{"compound": "cubic cerium hexaboride", "space_group": "Pm-3m", "method": "LAK", "energy of formation [eV per atom]": -0.6, "lab value": "formation enthalpy -351.46 kJ/mol (298 K)"}
{"compound": "V2CuS4", "space_group": "Imm2", "system": "at 20 GPa", "method": "MACE-MPA-0 (machine-learned potential)", "lowest optical phonon at the zone centre (negative if imaginary) [cm⁻¹]": 50.23}